DFT results

r²SCAN+rVV10 gives amorphous Ga8Se62S30 (remark: a learned potential made the glass) a vibrational entropy at 300 K of 4.81 k_B per atom and a zero-point energy of 30.4 meV/atom.